Simulation summary

YNi3Cu2 (space group P6/mmm) | r2SCAN meta-GGA (remark: metallic, and in good metals electrons carry most of the heat) | Pugh's ratio B/G: 2.25 | vl: 5.51 km/s | transverse speed of sound: 2.91 km/s | average acoustic velocity: 3.26 km/s | TD: 406 K | minimum phonon thermal conductivity: 1.1 W/(m K)
Ni12SnB5 (space group Immm) | r2SCAN meta-GGA | imaginary part of the interband dielectric function at 0.5 eV: 119 | imaginary part of the interband dielectric function at 0.75 eV: 74 | imaginary part of the interband dielectric function at 1 eV: 44 | imaginary part of the interband dielectric function at 1.25 eV: 31 | imaginary part of the interband dielectric function at 1.5 eV: 26 | imaginary part of the interband dielectric function at 2 eV: 20
Zr2Pd2InBi (space group I-42d) | r2SCAN meta-GGA (remark: signs depend on the cell's orientation) | piezoelectric coefficient e14: 0.02 C m⁻² | piezoelectric coefficient e36: 0.04 C m⁻²
double perovskite Cs₂NaErCl₆, substitutional oxygen impurity at the chlorine site (O_Cl) | r2SCAN+rVV10 with HSE06 band edges (remark: 4f levels left out) | donor level (0/+1) above Ev: 1.71 eV | donor level (0/+1) below Ec: 5.01 eV | acceptor level (-1/0) above Ev: 2.38 eV | acceptor level (-1/0) below Ec: 4.34 eV
CsRuP₄O₁₂ (space group P2₁) | r2SCAN meta-GGA | saturation magnetisation μ_0M_s: 0.045 T
KNa2SbO4 (space group I-42m) | DFT (PBEsol) | B0: 38 GPa
Sc₅FeTe₆ (space group P3̄1m) | r2SCAN meta-GGA (remark: without LO-TO splitting) | maximum zone-center phonon frequency (no LO-TO splitting): 225 1/cm
chalcopyrite MgSiAs₂, holes in the valence band | HSE06 + spin-orbit coupling | thermopower at 600 K for a doping level of 1e+18 cm⁻³: 550 μV/K | thermopower at 600 K for a doping level of 1e+19 cm⁻³: 360 μV/K | thermopower at 600 K for a doping level of 1e+20 cm⁻³: 211 μV/K | thermopower at 600 K for a doping level of 1e+21 cm⁻³: 107 μV/K
Zn₂VO₄ (space group C2/m) | r2SCAN+U | max. phonon frequency: 748 1/cm | maximum longitudinal phonon frequency at the Gamma point: 748 1/cm | first moment of the normalized phonon density of states: 343 1/cm | Debye temperature θD from the average phonon frequency: 658 K | largest phonon DOS gap: 0 1/cm | vibrational energy at 0 K: 63.8 meV atom⁻¹
alpha-rhombohedral B, (101̄4) surface | r2SCAN meta-GGA | surface formation energy: 3.21 J/m^2
Ta₂Ga₃ (space group C2/m) | r2SCAN meta-GGA | reflectance at 450 nm: 50 % | reflectance at 550 nm: 50 % | reflectance at 633 nm: 53 % | reflectance at 650 nm: 54 %
K₂Zn₂Be₂Si₃O₁₁ (space group Imma), at 300 K | r2SCAN meta-GGA | lattice contribution to the thermal conductivity along a within one grain of size 100 nm: 2.5 W/(m K) | intragrain lattice thermal conductivity along b for a grain size of 100 nm: 2.1 W/(m K) | lattice thermal conductivity along the c axis within a single 100 nm grain: 1.4 W/(m K)
Mn₂Pt₅In (space group Pbam) | r2SCAN meta-GGA | saturation magnetisation μ_0M_s: 0.87 T | spin polarization at the Fermi level: 34 %
InGaSiF₆ (space group P3m1) | r2SCAN meta-GGA | electron density-of-states effective mass: 4.0 m0 | conduction band effective density of states Nc at 300 K: 2e+20 cm⁻³ | energy difference between the first and second conduction bands: 0.30 eV | hole effective mass: 5.4 m0 | m*_DOS,h: 7.4 m0 | NV (300 K): 5e+20 cm⁻³
Ir₃Au (space group R3̄m), +2% biaxial strain in the (0001) plane | AM05 | DOS within ~0.2 eV of EF: 0.963 states/eV per atom | mean Fermi velocity ⟨vF⟩: 5.001 10⁵ m/s
Sr2Ir4InSn3 (space group P-4m2) | r2SCAN meta-GGA | bulk resistivity times mean free path along the axis where the product is largest: 35.3 ×10⁻¹⁶ Ω m²
ordered ZnSnSb₀.₅As₁.₅ (space group C2), at 300 K | r2SCAN+rVV10 | lattice component of thermal conductivity (κl): 13 W/(m K) | isotope-pure lattice thermal conductivity (LTC): 13 W/(m K) | polycrystalline lattice thermal conductivity (100 nm grain size): 5.2 W/(m K) | lattice thermal diffusivity (D_lat): 8.7 mm²/s | isochoric volumetric heat capacity: 1.49 MJ/(m³ K) | Cv-weighted anharmonic phonon linewidth as % of frequency: 1.0
Hf₂ZrIr₆Pt₃ (space group C2/m), +1.5% biaxial strain in the (001) plane, other dimensions held | DFT (PBEsol) (remark: without LO-TO splitting) | maximum zone-center phonon frequency (no LO-TO splitting): 209 1/cm
SbN₂H₆F₅ (space group Pnma) | r2SCAN+rVV10 | computed smallest direct band-gap energy Eg,dir: 5.50 eV | computed fundamental gap including spin–orbit effects: 5.44 eV
La₄N₂Te₃ (space group Pnma) | r2SCAN+rVV10 | convex hull distance ΔE_hull: 0.0 meV atom⁻¹ | atomisation energy per atom: 5.71 eV/atom | crystal density: 6.24 g/cm³ | energy of formation including the spin-orbit interaction: -1.923 eV/atom
ordered In₀.₂₅Al₀.₇₅Bi (space group P3m1), on the lattice of InAl3Sb4 | PBEsol+SOC | computed bandgap: 0.00 eV
CuSe (space group Cmcm) | r2SCAN+rVV10 | unscreened Drude plasma frequency ħω_p: 3.43 eV | smallest principal Drude plasma energy ħω_p: 3.20 eV | energy of the lowest-lying plasmon: 18.16 eV | negative of the ratio of the real to the imaginary part of the permittivity at 633 nm: 0.39 | solar absorptivity of the opaque material: 49 % | VLT (10 nm film): 53 %
NaYP₂O₇ (space group P2₁) | r2SCAN meta-GGA | Froehlich coupling parameter of the electron polaron: 3.01 | Eb (electron polaron): 191 meV | polaronic electron mass: 1.0 m0 | Fröhlich polaron coupling constant for holes: 10.4 | average LO phonon energy: 61 meV
Ni₂B (space group I4/mcm), (111) surface, no spin | r2SCAN meta-GGA | E_vac − EF: 4.95 eV